Computed values

1. tetragonal Pb$_{4}$PdPt in P4/mmm: PBEsol cell volume 149.2 Å³, number of atoms in the cell 6, volume per atom 24.86 Å³
2. tetragonal Rh$_{5}$Zr$_{4}$Mg in P4/mmm: r2SCAN unit-cell volume 172.0 Å³, number of formula units Z 1, volume per atom 17.20 Å³
3. tetragonal Sc$_{5}$Se$_{4}$S in I4/m: r2SCAN unit-cell volume 398.1 Å³, number of formula units Z 2
4. monoclinic SeO$_{4}$ in C2/c: rVV10 (remark: not the ground state) volume of the unit cell (Z = 4) 299.7 Å³
5. tetragonal AgKSe in P4/nmm: LDA unit-cell volume (6 atoms) 142.4 Å³, volume per atom 23.74 Å³
6. Li2ZnGeS4 in I-42m: PET-MAD-S 1.6 (machine-learned potential) unit cell volume 315.8 Å³, number of formula units Z 2
7. orthorhombic Zn$_{2}$SnTiHf$_{2}$N$_{2}$ in Amm2: HSE06 conventional cell volume 240.2 Å³, number of formula units Z 2
8. cubic NbHfSrNaO$_{6}$ in F$\bar{4}$3m: SevenNet-l3i5+D3(BJ) (machine-learned potential) unit cell volume 534.7 Å³, number of atoms in the cell 40
9. monoclinic VTa$_{3}$O$_{10}$ in Pm: PET-OMAD-S (machine-learned potential) unit cell volume 184.9 Å³, number of atoms in the cell 14
10. hexagonal InBN$_{2}$ in P$\bar{6}$m2: vdW-DF-C09 (remark: doubtful: it relaxed to a cell whose proportions differ from the given one's by over 8%) unit cell volume 45.51 Å³, number of formula units Z 1
11. hexagonal LaCO$_{3}$F in P$\bar{6}$2m: OFR2 cell volume V 219.7 Å³, number of atoms in the cell 18
12. B2 AgMg: PET-MAD-S 1.6 (machine-learned potential) conventional cell volume (Z = 1) 35.94 Å³, volume per atom 17.97 Å³